{"formula": "Ni3RhAs8", "sg": "P2/m, No. 10", "xc": "DFT (r2SCAN)", "bulk modulus [GPa]": 129}
{"formula": "SeO2", "sg": "Cmce, No. 64", "case": "treated as non-magnetic", "xc": "r²SCAN+rVV10", "bulk modulus [GPa]": 23}